Within r²SCAN, orthorhombic calcium metatantalate is found to have a bulk over shear modulus of 1.66, a longitudinal sound speed of 5.87 km/s, a transverse sound speed of 3.39 km/s, a mean sound speed of 3.76 km/s, a Debye temperature of 484 K and a minimum lattice thermal conductivity of 1.3 W/(m K).

Within r2SCAN+rVV10, C37H28O4 in I-4 is found to have an electron density of states mass of 7.8 m_e, an effective density of conduction states at 300 K of 5.5e+20 per cm³, a distance to the next conduction band of 0.01 eV, a hole mass of 8.7 m_e, a hole density of states mass of 8.2 m_e and an effective density of valence states at 300 K of 5.9e+20 per cm³.

orthorhombic PbSiO$_4$ in P222$_1$ was studied in vdW-DF3-opt1 (remark: doubtful: it relaxed to a cell whose proportions differ from the given one's by over 8%), where its volume equals 16.7 Å³/atom.

hexagonal PaPt$_3$ in P6$_3$/mmc was studied in r²SCAN, where its reflectance (450 nm) equals 49 %, its reflectance (550 nm) equals 45 %, its reflectance (633 nm) equals 51 % and its reflectance (650 nm) equals 52 %.